Simulation summary

| Formula | Symmetry | System | Theory | Result |
|---|---|---|---|---|
| W3Mo | R-3m | - | DFT (r2SCAN) | energy above the ground-state hull 3 meV/atom; cohesive energy (E_coh) 7.38 eV per atom; total DOS at the Fermi energy 0.42 per eV per atom; unrenormalized Sommerfeld coefficient γ0 3.92 mJ/(mol K²); calculated density 16.96 g/cm³; formation energy with SOC 0.005 eV per atom |
| CoPt12Li3 | P4/mmm | - | PBEsol+DMFT | γel 55.30 mJ/(mol K²) |
| InZn5Ba6 | Cmmm | - | DFT (r2SCAN) | energy above the ground-state hull 44 meV/atom; cohesive energy (E_coh) 2.05 eV per atom; total DOS at the Fermi energy 0.67 per eV per atom; unrenormalized Sommerfeld coefficient γ0 19.0 mJ/(mol K²); calculated density 5.03 g/cm³ |
| V2O | P-3m1 | in the Ti2O lattice | PBEsol+DMFT | γel 26.166 mJ/(mol K²) |